[r2SCAN] ZnCuPdSr [#160]: cell volume V (hexagonal axes, 12 atoms) = 257.0 Å³